PBEsol+DMFT run on FeB-type titanium monoboride finished: largest lasting magnetic moment of any d shell in the paramagnetic regime = 0.119 μB, max. instantaneous d moment = 1.575 μB, quasiparticle mass enhancement = 1.145
DFT (r2SCAN) run on SrCu9Sn4 [I4/mcm] (remark: metallic, and in good metals electrons carry most of the heat) finished: Pugh's ratio B/G = 1.91, longitudinal wave velocity = 4.62 km s⁻¹, vt = 2.57 km s⁻¹, Debye sound velocity vD = 2.86 km s⁻¹, Debye temp. = 335 K, lower limit of lattice thermal conductivity = 0.84 W m⁻¹ K⁻¹
DFT (PBEsol) run on Ag2HgBr2I2 [P1], +1.5% biaxial strain in the (010) plane (remark: doubtful) finished: average electronic part of the relative permittivity = 5.423, static refractive index n(0) averaged over directions = 2.329
DFT (r2SCAN) run on AsNaO₅Te [P1̄, #2] finished: volume = 14 Å3/atom
DFT (r2SCAN) run on Mg₂Zr [C2/m, #12] finished: reflectance dip wavelength = 470 nm, reflectivity at the bottom of the spectral dip = 59 %
DFT (r2SCAN) run on Mg2ScS3 [P-3m1] finished: average Bader volume of Mg = 5.6 Å^3, average Bader volume of Sc = 11.1 Å^3, average Bader volume of S = 27.9 Å^3
DFT (r2SCAN) run on Cl₆CrLiSn [P3̄1c, #163], 119Sn Mössbauer spectrum finished: tin isomer shift referenced to SnO₂ or CaSnO₃ = 4.34 mm/s, Sn Mössbauer ΔEQ = 0.11 mm/s, EFG tensor eigenvalue Vzz for Sn = -1.39 ×10²¹ V/m², EFG asymmetry (Sn) = 0.00
PET-OMat-S (machine-learned potential) run on C₃NbSiW [P3m1, #156], -0.8% biaxial strain in the (10-10) plane finished: lowest optical phonon frequency at Γ (imaginary shown as negative) = 61.31 cm⁻¹
r²SCAN+U run on hexagonal perovskite Ba₃Cr₂O₉W, (101̄0) facet, terminated by 2 O over Ba₂Cr₂O₂ finished: filled surface-state level above Ev = 0.48 eV, directionally averaged tensile surface stress = 0.0 N/m
DFT (r2SCAN) run on FeSe2 [P-421m] finished: calculated energy gap = 0.3 eV; vs measured: FeSe2 (Pnnm): band gap = 0.9 eV
r²SCAN+rVV10 run on cubic Nb (110) on top of SiO₂ (110) [I4̄2d], coincidence cell 4 finished: minimum interfacial distance = 2.14 Å
r²SCAN+rVV10 run on P₆Sr₃UY₂ [C2/m, #12], at 600 K finished: frequency below which phonons contribute 50% of κL = 57 cm⁻¹, frequency below which phonons contribute 90% of κL = 110 cm⁻¹
DFT (r2SCAN) run on Bi₂In₈Sn₃ [C2/m, #12] finished: DOS(EF) (with SOC) = 0.47 per eV per atom
DFT (r2SCAN) run on Al₂CV₃ [P4₁32, #213] finished: shear modulus μ = 131 GPa, Young modulus = 323 GPa
r²SCAN+rVV10 run on Cl₂FHo [Immm, #71] finished: in-plane electron mass = 0.74 m_e, electron effective mass for density of states calculations = 0.97 m_e, effective density of states in the conduction band at 300 K = 2.4e+19 cm⁻³, energy separation between the two lowest conduction bands = 1.74 eV, hole effective mass mp* = 2.6 m_e, hole mass mh along the layers = 3.2 m_e
DFT (r2SCAN) run on CuHfNiSi₂ [I4̄m2, #119] finished: DOS(EF) (with SOC) = 0.24 per eV per atom, atomization energy per atom with SOC = 5.37 eV atom⁻¹
r²SCAN+U run on CrInO₃ [Pnma, #62] finished: average Bader volume of In = 11.4 Å^3, average Bader volume of Cr = 7.5 Å^3, average Bader volume of O = 11.2 Å^3
r²SCAN+rVV10 run on As₂BaBi₂ [R3̄m, #166] finished: unscreened plasma frequency = 3.93 eV, √⟨v_F²⟩ = 7.97 ×10⁵ m/s, resistivity–mean free path product (ρλ) = 26.4 ×10⁻¹⁶ Ω m², lowest plasma frequency ωp = 1.52 eV, Drude plasma energy (maximum over directions) = 4.69 eV, ρλ along the most favorable axis = 18.7 ×10⁻¹⁶ Ω m²
rev-vdW-DF2 run on Th2SBr2 [R-3m] finished: volume = 28 Å3/atom
r²SCANh run on rhombohedral potassium niobate [R3m, #160], +3% shear strain between [11-20] and [1-100] finished: calculated energy gap = 3.4 eV
r²SCAN + spin-orbit coupling run on Cu₂S₃Sr₂ [C2/m, #12] (remark: The undoped crystal's own electrons and holes change the coefficient by 10 μV/K or more up to 10¹⁸ per cm³ at 900 K, and the second set's often at heavier doping and lower temperature too. Those values hang on the gap, and on giving electrons and holes the same relaxation time. r2SCAN usually makes a gap too narrow. HSE06 gives these bands a gap of 1.84 eV) finished: intrinsic electrical conductivity divided by the relaxation time at 600 K = 0.00046 ×10¹⁸ per Ω m s, intrinsic electrical conductivity divided by the relaxation time at 900 K = 0.024 ×10¹⁸ per Ω m s
DFT (PBEsol) run on manganese selenide [P6₃mc, #186] (remark: not the ground state; doubtful: two programs disagree under PBEsol) finished: heat of formation = -0.1 eV atom⁻¹; vs measured: MnSe (Fm-3m): formation enthalpy = -172 kJ/mol
OFR2 run on AgAl₃Co₂ [P3m1, #156], on the lattice of Co2CuAl3 finished: density of electronic states g(E) within roughly 0.2 eV on either side of the Fermi level = 0.592 states/eV per atom, near-EF spin polarization = -43.81 %, largest single-site spin moment (m_max) = 1.805 μB
DFT (r2SCAN) run on BeCu₂O₄ [Fd3̄m, #227] finished: net spin moment = 0.6 μ_B/atom